r2SCAN predicts that TiSSe [I212121, #24] has a volume of the conventional unit cell (Z = 4) of 333.0 Å³.